According to r²SCAN+rVV10, C8H12Br4 (space group P21/c) has a CV at 50 K of 84 J/(mol K), a CV at 100 K of 127 J/(mol K), a CV at 200 K of 178 J/(mol K), a CV at 298 K of 230 J/(mol K), a CV at 600 K of 370 J/(mol K) and a CV at 1000 K of 463 J/(mol K).
According to r²SCAN+rVV10, K2CuNbSe4 (space group Fddd, No. 70) has a CV at 50 K of 89.6 J/(mol K), a CV at 100 K of 145.6 J/(mol K), a CV at 200 K of 180.0 J/(mol K), a CV at 298 K of 190.4 J/(mol K), a CV at 600 K of 196.8 J/(mol K) and a CV at 1000 K of 198.4 J/(mol K).
At the r2SCAN level, BaSr2Ca2F10 (space group I4/mmm, No. 139) shows a CV at 50 K of 58 J/(mol K), a CV at 100 K of 180 J/(mol K), a CV at 200 K of 300 J/(mol K), a CV at 298 K of 338 J/(mol K), a CV at 600 K of 364 J/(mol K) and a CV at 1000 K of 370 J/(mol K).
At the r2SCAN level, La3BiO3 (space group C2/m) shows a CV at 50 K of 55.3 J/(mol K), a CV at 100 K of 100.8 J/(mol K), a CV at 200 K of 143.5 J/(mol K), a CV at 298 K of 158.2 J/(mol K), a CV at 600 K of 170.1 J/(mol K) and a CV at 1000 K of 172.9 J/(mol K).
At the r2SCAN level, TiPt8 (space group I4/mmm, No. 139) shows a CV at 50 K of 84.6 J/(mol K), a CV at 100 K of 165.6 J/(mol K), a CV at 200 K of 207.0 J/(mol K), a CV at 298 K of 216.0 J/(mol K), a CV at 600 K of 222.3 J/(mol K) and a CV at 1000 K of 224.1 J/(mol K).
According to r2SCAN, Li4Ca3Si2N6 (space group C2/m, No. 12) has a CV at 50 K of 22 J/(mol K), a CV at 100 K of 82 J/(mol K), a CV at 200 K of 192 J/(mol K), a CV at 298 K of 260 J/(mol K), a CV at 600 K of 336 J/(mol K) and a CV at 1000 K of 360 J/(mol K).
At the r2SCAN level, Hf6N (space group P-31m, No. 162) shows a CV at 50 K of 65.1 J/(mol K), a CV at 100 K of 119.0 J/(mol K), a CV at 200 K of 150.5 J/(mol K), a CV at 298 K of 161.7 J/(mol K), a CV at 600 K of 170.8 J/(mol K) and a CV at 1000 K of 172.9 J/(mol K).
According to r²SCAN+rVV10, AuIrF6 (space group P-1, No. 2) has a CV at 50 K of 46.4 J/(mol K), a CV at 100 K of 89.6 J/(mol K), a CV at 200 K of 140.8 J/(mol K), a CV at 298 K of 165.6 J/(mol K), a CV at 600 K of 189.6 J/(mol K) and a CV at 1000 K of 196.0 J/(mol K).
At the r²SCAN+U level, Cr2P4O13 (space group P21/c, No. 14) shows a CV at 50 K of 30 J/(mol K), a CV at 100 K of 99 J/(mol K), a CV at 200 K of 217 J/(mol K), a CV at 298 K of 291 J/(mol K), a CV at 600 K of 399 J/(mol K) and a CV at 1000 K of 443 J/(mol K).
At the r²SCAN+rVV10 level, WO2F2 (space group Cmcm) shows a CV at 50 K of 17.5 J/(mol K), a CV at 100 K of 43.5 J/(mol K), a CV at 200 K of 76.0 J/(mol K), a CV at 298 K of 93.0 J/(mol K), a CV at 600 K of 113.5 J/(mol K) and a CV at 1000 K of 120.0 J/(mol K).
At the r2SCAN level, Mg2TeO5 (space group C2/c, No. 15) shows a CV at 50 K of 12.0 J/(mol K), a CV at 100 K of 44.8 J/(mol K), a CV at 200 K of 107.2 J/(mol K), a CV at 298 K of 143.2 J/(mol K), a CV at 600 K of 181.6 J/(mol K) and a CV at 1000 K of 192.8 J/(mol K).
At the r2SCAN level, Mg2Al3CrS8 (space group R-3m, No. 166) shows a CV at 50 K of 35 J/(mol K), a CV at 100 K of 132 J/(mol K), a CV at 200 K of 256 J/(mol K), a CV at 298 K of 301 J/(mol K), a CV at 600 K of 336 J/(mol K) and a CV at 1000 K of 344 J/(mol K).
According to r²SCAN+rVV10, In2Se3 (space group I41md, No. 109) has a CV at 50 K of 54.0 J/(mol K), a CV at 100 K of 90.0 J/(mol K), a CV at 200 K of 113.5 J/(mol K), a CV at 298 K of 119.5 J/(mol K), a CV at 600 K of 123.5 J/(mol K) and a CV at 1000 K of 124.0 J/(mol K). In the lab, In2Se3 (α) shows a heat capacity of 125.5 J/(mol K) (298.15 K).
At the r²SCAN+rVV10 level, C6H7NS (space group Pc, No. 7) shows a CV at 50 K of 28 J/(mol K), a CV at 100 K of 51 J/(mol K), a CV at 200 K of 93 J/(mol K), a CV at 298 K of 130 J/(mol K), a CV at 600 K of 224 J/(mol K) and a CV at 1000 K of 286 J/(mol K).
At the r²SCAN+rVV10 level, CuHg2AlSe4 (space group I-4) shows a CV at 50 K of 84.0 J/(mol K), a CV at 100 K of 139.2 J/(mol K), a CV at 200 K of 177.6 J/(mol K), a CV at 298 K of 188.8 J/(mol K), a CV at 600 K of 196.8 J/(mol K) and a CV at 1000 K of 198.4 J/(mol K).
At the r²SCAN+rVV10 level, Cs2SeCl6 (space group Fm-3m, No. 225) shows a CV at 50 K of 97.2 J/(mol K), a CV at 100 K of 162.9 J/(mol K), a CV at 200 K of 204.3 J/(mol K), a CV at 298 K of 214.2 J/(mol K), a CV at 600 K of 222.3 J/(mol K) and a CV at 1000 K of 223.2 J/(mol K).
According to r2SCAN, Sr2CdUO6 (space group P21/c, No. 14) has a CV at 50 K of 50 J/(mol K), a CV at 100 K of 112 J/(mol K), a CV at 200 K of 181 J/(mol K), a CV at 298 K of 211 J/(mol K), a CV at 600 K of 238 J/(mol K) and a CV at 1000 K of 245 J/(mol K).
At the r2SCAN level, alpha-Ga4GeO8 (space group C2/m) shows a CV at 50 K of 23 J/(mol K), a CV at 100 K of 83 J/(mol K), a CV at 200 K of 178 J/(mol K), a CV at 298 K of 234 J/(mol K), a CV at 600 K of 295 J/(mol K) and a CV at 1000 K of 313 J/(mol K).
According to r²SCAN+rVV10, Ag3TaSe4 (space group P-43m, No. 215) has a CV at 50 K of 84.8 J/(mol K), a CV at 100 K of 144.0 J/(mol K), a CV at 200 K of 181.6 J/(mol K), a CV at 298 K of 191.2 J/(mol K), a CV at 600 K of 197.6 J/(mol K) and a CV at 1000 K of 198.4 J/(mol K).
According to r2SCAN, D019 Ti3In (space group P63/mmc) has a CV at 50 K of 20.4 J/(mol K), a CV at 100 K of 58.0 J/(mol K), a CV at 200 K of 86.0 J/(mol K), a CV at 298 K of 93.2 J/(mol K), a CV at 600 K of 98.0 J/(mol K) and a CV at 1000 K of 99.2 J/(mol K).
According to r2SCAN, MoPt2-type VNi2 has a CV at 50 K of 9.9 J/(mol K), a CV at 100 K of 36.9 J/(mol K), a CV at 200 K of 61.2 J/(mol K), a CV at 298 K of 68.1 J/(mol K), a CV at 600 K of 73.2 J/(mol K) and a CV at 1000 K of 74.1 J/(mol K).
According to r2SCAN, Zn4SeS3 (space group P-43m, No. 215) has a CV at 50 K of 51.2 J/(mol K), a CV at 100 K of 109.6 J/(mol K), a CV at 200 K of 164.8 J/(mol K), a CV at 298 K of 182.4 J/(mol K), a CV at 600 K of 195.2 J/(mol K) and a CV at 1000 K of 197.6 J/(mol K).
At the r2SCAN level, CaIn2TiO6 (space group R3) shows a CV at 50 K of 26 J/(mol K), a CV at 100 K of 77 J/(mol K), a CV at 200 K of 156 J/(mol K), a CV at 298 K of 196 J/(mol K), a CV at 600 K of 234 J/(mol K) and a CV at 1000 K of 243 J/(mol K).
According to r2SCAN, TiGeSb (space group P4/nmm, No. 129) has a CV at 50 K of 18.9 J/(mol K), a CV at 100 K of 46.2 J/(mol K), a CV at 200 K of 65.4 J/(mol K), a CV at 298 K of 70.2 J/(mol K), a CV at 600 K of 73.8 J/(mol K) and a CV at 1000 K of 74.4 J/(mol K).
At the r²SCAN+rVV10 level, La2(C3H2O6)3·6H2O (space group R32, No. 155) shows a CV at 50 K of 132 J/(mol K), a CV at 100 K of 281 J/(mol K), a CV at 200 K of 488 J/(mol K), a CV at 298 K of 647 J/(mol K), a CV at 600 K of 922 J/(mol K) and a CV at 1000 K of 1086 J/(mol K).
At the r2SCAN level, KSbClF3 (space group Pbca, No. 61) shows a CV at 50 K of 50.4 J/(mol K), a CV at 100 K of 90.0 J/(mol K), a CV at 200 K of 121.8 J/(mol K), a CV at 298 K of 134.4 J/(mol K), a CV at 600 K of 145.2 J/(mol K) and a CV at 1000 K of 148.2 J/(mol K).
At the r²SCAN+rVV10 level, AgHg2InS4 (space group I-42m, No. 121) shows a CV at 50 K of 81.6 J/(mol K), a CV at 100 K of 127.2 J/(mol K), a CV at 200 K of 172.0 J/(mol K), a CV at 298 K of 186.4 J/(mol K), a CV at 600 K of 196.0 J/(mol K) and a CV at 1000 K of 198.4 J/(mol K).
According to r2SCAN, MgGeB2O6 (space group C2/c) has a CV at 50 K of 7 J/(mol K), a CV at 100 K of 35 J/(mol K), a CV at 200 K of 98 J/(mol K), a CV at 298 K of 144 J/(mol K), a CV at 600 K of 210 J/(mol K) and a CV at 1000 K of 233 J/(mol K).
At the r²SCAN+U level, Ba2Cu2NiF12 (space group P-1, No. 2) shows a CV at 50 K of 75 J/(mol K), a CV at 100 K of 184 J/(mol K), a CV at 200 K of 311 J/(mol K), a CV at 298 K of 364 J/(mol K), a CV at 600 K of 406 J/(mol K) and a CV at 1000 K of 418 J/(mol K).
According to r2SCAN, CaAuAl (space group Pnma, No. 62) has a CV at 50 K of 24.9 J/(mol K), a CV at 100 K of 48.9 J/(mol K), a CV at 200 K of 66.0 J/(mol K), a CV at 298 K of 70.8 J/(mol K), a CV at 600 K of 73.8 J/(mol K) and a CV at 1000 K of 74.4 J/(mol K).
According to r²SCAN+rVV10, MnFeS2 (space group P-4m2) has a CV at 50 K of 21.2 J/(mol K), a CV at 100 K of 50.4 J/(mol K), a CV at 200 K of 80.4 J/(mol K), a CV at 298 K of 90.0 J/(mol K), a CV at 600 K of 97.2 J/(mol K) and a CV at 1000 K of 98.8 J/(mol K).
According to r2SCAN, TaPt2 (space group Cmcm, No. 63) has a CV at 50 K of 34.2 J/(mol K), a CV at 100 K of 59.1 J/(mol K), a CV at 200 K of 70.2 J/(mol K), a CV at 298 K of 72.6 J/(mol K), a CV at 600 K of 74.4 J/(mol K) and a CV at 1000 K of 74.7 J/(mol K).